[r2SCAN with HSE06 band edges] film of NiP3 on AlGaN2(000-1) (remark: this method failed its lab check): electron barrier = 1.70 eV, hole barrier = 2.48 eV
[r2SCAN+rVV10 with HSE06 band edges] Pd2Si(11-21)/Te(10-10) interface (remark: this method failed a lab check: a barrier's change between two metals on one substrate): electron barrier = 0.25 eV, hole barrier = 0.16 eV
[r2SCAN+rVV10 with HSE06 band edges] MnAs(10-11)/BeS(110) interface (remark: this method failed a lab check: a barrier's change between two metals on one substrate): electron barrier = 1.38 eV, hole barrier = 2.70 eV
[r2SCAN+rVV10 with HSE06 band edges] Pm-3m VIr3(110) on F-43m AlSb(110) (remark: this method failed a lab check: a barrier's change between two metals on one substrate): electron barrier = 1.05 eV, hole barrier = 0.50 eV
[r2SCAN+rVV10 with HSE06 band edges] R-3c LaCuO3(10-14) on Pm-3m SrTiO3(110) (remark: this method failed a lab check: a barrier's change between two metals on one substrate): electron barrier = 1.86 eV, hole barrier = 1.47 eV
[r2SCAN+rVV10 with HSE06 band edges] TmTl(100)/AgIn5Se8(001) interface (remark: this method failed a lab check: a barrier's change between two metals on one substrate; 4f levels left out): electron barrier = 0.464 eV, hole barrier = 0.717 eV
[r2SCAN+rVV10 with HSE06 band edges] Al(001) on K-ended KMgF3(001) (cubic perovskite structure) (remark: the interface didn't stay intact): electron barrier = 4.21 eV
[r2SCAN+rVV10 with HSE06 band edges] Ta2C(01-11)/NaMgAs(101) interface (remark: this method failed a lab check: a barrier's change between two metals on one substrate): electron barrier = 0.217 eV, hole barrier = 1.54 eV